Simulation summary

PBE predicts that orthorhombic NaMgBi in Pnma has a volume of the conventional unit cell (12 atoms) of 344.6 Å³.

PBEsol gives hexagonal FeCo4Mn in P6/mmm (remark: doubtful) a unit cell volume (6 atoms) of 63.89 Å³.